First-principles data

amorphous Si69La21Al10 oxynitride with 50% N
functional: r²SCAN+rVV10
remark: a learned potential made the glass
ion-clamped dielectric constant: 3.68
static dielectric constant κ: 11.6

amorphous Ge–As–Se (13 at.% Ge, 47 at.% As and 40 at.% Se)
functional: r²SCAN+rVV10
remark: a learned potential made the glass
ion-clamped dielectric constant: 9.19
static dielectric constant κ: 13.5

amorphous Ge–Se–S (28 at.% Ge, 16 at.% Se and 56 at.% S)
functional: r²SCAN+rVV10
remark: a learned potential made the glass
ion-clamped dielectric constant: 4.50
static dielectric constant κ: 5.96

amorphous AlSiOx (Al:Si = 72:28)
functional: r²SCAN+rVV10
remark: a learned potential made the glass
ion-clamped dielectric constant: 2.64
static dielectric constant κ: 7.24

amorphous AlHfZrYOx (Al:Hf:Zr:Y = 72:12:9:7)
functional: r²SCAN+rVV10
remark: a learned potential made the glass
ion-clamped dielectric constant: 3.34
static dielectric constant κ: 11.9

amorphous TaZrOx (Ta:Zr = 71:29)
functional: r²SCAN+rVV10
remark: a learned potential made the glass
ion-clamped dielectric constant: 4.44
static dielectric constant κ: 20.1

amorphous SiAlPOx (Si:Al:P = 50:25:25)
functional: r²SCAN+rVV10
remark: a learned potential made the glass
ion-clamped dielectric constant: 2.24
static dielectric constant κ: 4.42

amorphous Si70Ca24B6 oxynitride with 16% N
functional: r²SCAN+rVV10
remark: a learned potential made the glass
ion-clamped dielectric constant: 2.59
static dielectric constant κ: 6.57

amorphous Al79B21 oxide
functional: r²SCAN+rVV10
remark: a learned potential made the glass
ion-clamped dielectric constant: 2.71
static dielectric constant κ: 7.41

amorphous HfAlLaOx (Hf:Al:La = 90:5:5)
functional: r²SCAN+rVV10
remark: a learned potential made the glass
ion-clamped dielectric constant: 4.28
static dielectric constant κ: 19.0

amorphous Al-Si-B-O-N (cation ratio Al:Si:B = 62:21:17, N/(N+O) = 0.47)
functional: r²SCAN+rVV10
remark: a learned potential made the glass
ion-clamped dielectric constant: 3.37
static dielectric constant κ: 8.97

amorphous TaYAlOx (Ta:Y:Al = 80:14:6)
functional: r²SCAN+rVV10
remark: a learned potential made the glass
ion-clamped dielectric constant: 4.11
static dielectric constant κ: 17.7

amorphous Si-La-Al-O-N (cation ratio Si:La:Al = 67:28:5, N/(N+O) = 0.19)
functional: r²SCAN+rVV10
remark: a learned potential made the glass
ion-clamped dielectric constant: 3.14
static dielectric constant κ: 10.7

amorphous Si0.457N0.543:H (30 at.% H, density 2.261 g/cm³)
functional: r²SCAN+rVV10
remark: a learned potential made the glass
ion-clamped dielectric constant: 3.59
static dielectric constant κ: 6.32

amorphous silicon zirconium oxide (Si0.9Zr0.1O2)
functional: r²SCAN+rVV10
remark: a learned potential made the glass; the cells have voids
ion-clamped dielectric constant: 2.34
static dielectric constant κ: 4.56

amorphous aluminum boron oxide (B/(Al+B) = 0.45)
functional: r²SCAN+rVV10
remark: a learned potential made the glass
ion-clamped dielectric constant: 2.58
static dielectric constant κ: 6.83

amorphous LaTeOx (La:Te = 53:47)
functional: r²SCAN+rVV10
remark: a learned potential made the glass
ion-clamped dielectric constant: 4.11
static dielectric constant κ: 19.1

amorphous Zn-In-Ga-O (cation ratio Zn:In:Ga = 65:25:10)
functional: r²SCAN+rVV10
remark: a learned potential made the glass
ion-clamped dielectric constant: 4.32
static dielectric constant κ: 13.1

amorphous Y-Hf-O-N (cation ratio Y:Hf = 55:45, N/(N+O) = 0.27)
functional: r²SCAN+rVV10
remark: a learned potential made the glass
ion-clamped dielectric constant: 4.83
static dielectric constant κ: 21.4

amorphous Si64Ge31P5 oxide
functional: r²SCAN+rVV10
remark: a learned potential made the glass; the cells have voids
ion-clamped dielectric constant: 2.29
static dielectric constant κ: 4.46

amorphous SnZnGaInOx (Sn:Zn:Ga:In = 45:28:19:8)
functional: r²SCAN+rVV10
remark: a learned potential made the glass
ion-clamped dielectric constant: 4.17
static dielectric constant κ: 14.7

amorphous germanium silicon oxide (Si/(Ge+Si) = 0.45)
functional: r²SCAN+rVV10
remark: a learned potential made the glass; the cells have voids
ion-clamped dielectric constant: 2.37
static dielectric constant κ: 4.57

amorphous Si-Al-Mg-B-O-N (cation ratio Si:Al:Mg:B = 35:26:23:16, N/(N+O) = 0.47)
functional: r²SCAN+rVV10
remark: a learned potential made the glass
ion-clamped dielectric constant: 3.17
static dielectric constant κ: 8.07

amorphous Si-Ca-O-N (cation ratio Si:Ca = 51:49, N/(N+O) = 0.26)
functional: r²SCAN+rVV10
remark: a learned potential made the glass
ion-clamped dielectric constant: 3.10
static dielectric constant κ: 11.2

amorphous Si-O-N (N/(N+O) = 0.95)
functional: r²SCAN+rVV10
remark: a learned potential made the glass
ion-clamped dielectric constant: 4.10
static dielectric constant κ: 8.48

amorphous PbBiBaOx (Pb:Bi:Ba = 50:30:20)
functional: r²SCAN+rVV10
remark: a learned potential made the glass
ion-clamped dielectric constant: 4.88
static dielectric constant κ: 18.9

amorphous (Zr0.93Hf0.07)O2
functional: r²SCAN+rVV10
remark: a learned potential made the glass
ion-clamped dielectric constant: 4.77
static dielectric constant κ: 25.9

amorphous AlSiOx (Al:Si = 92:8)
functional: r²SCAN+rVV10
remark: a learned potential made the glass
ion-clamped dielectric constant: 2.82
static dielectric constant κ: 8.67

amorphous HfLaYSiOx (Hf:La:Y:Si = 53:19:19:9)
functional: r²SCAN+rVV10
remark: a learned potential made the glass
ion-clamped dielectric constant: 4.07
static dielectric constant κ: 20.6

amorphous Si-Al-O-N (cation ratio Si:Al = 66:34, N/(N+O) = 0.11)
functional: r²SCAN+rVV10
remark: a learned potential made the glass
ion-clamped dielectric constant: 2.51
static dielectric constant κ: 5.57

amorphous Zn65In14Ge13Si8 oxide
functional: r²SCAN+rVV10
remark: a learned potential made the glass
ion-clamped dielectric constant: 3.84
static dielectric constant κ: 11.6

amorphous Hf-O-N (N/(N+O) = 0.49)
functional: r²SCAN+rVV10
remark: a learned potential made the glass
ion-clamped dielectric constant: 6.01
static dielectric constant κ: 27.7